Calculated properties

crystal, space group, functional, remark, alloy formation enthalpy from the C2/m parent compounds Ge₂SnF₈ and Ge₂SnCl₈ [meV atom⁻¹]
Cl7 F1 Ge2 Sn1, "Cm, #8", vdW-DF3-opt1, doubtful: it includes the strain energy of another functional's geometry, 12.68